Simulation summary

| Formula | Space group | Theory | Result |
|---|---|---|---|
| Hg5S4Te | I-4m2 | Stillinger-Weber (force field) | unit cell volume 532.0 Å³; number of formula units Z 2 |
| Ga2Te4S | C2/m | rVV10 | unit cell volume 427.9 Å³; number of atoms in the cell 14; volume per atom 30.57 Å³ |
| K5VO5 | C2/c | PBE+U | unit cell volume 810.9 Å³; number of atoms in the cell 44 |
| Ta2TiC3 | P-3m1 | PBE | unit cell volume 65.46 Å³; number of formula units Z 1 |